With r²SCAN, we obtain for Co13Fe2 in P-1, triclinic an incompressibility of 205 GPa.